formula  symmetry  system  theory  result
MgGa2SnN4  I-42m  -  HSE06  lattice thermal conductivity along the most conductive direction at 300 K from the Boltzmann transport equation with HSE06 72.67 W/m-K
ZrRuTe  F-43m  temperature: 300  HSE06  lattice thermal conductivity along the most conductive direction at 300 K from the Boltzmann transport equation with HSE06 21.41 W/m-K; orientation-averaged phonon thermal conductivity at 300 K excluding phonon-isotope scattering (BTE with the HSE06 hybrid functional) 23.83 W/m-K; four-phonon scattering fraction for heat-carrying phonons at 300 K (BTE, HSE06) 4.0 %; HSE06 BTE mean free path Λ$_{50}$ at 50% thermal conductivity accumulation at 300 K 56.9 nm; BTE-calculated a-axis lattice thermal conductivity κ$_L$ at T = 300 K at the HSE06 level 21.41 W/m-K; BTE-calculated LTC along the b axis at 300 K using HSE06 21.41 W/m-K
GaAl$_2$P$_3$  Cc, monoclinic  -  HSE06  lattice thermal conductivity along the most conductive direction at 300 K from the Boltzmann transport equation with HSE06 42.78 W/m-K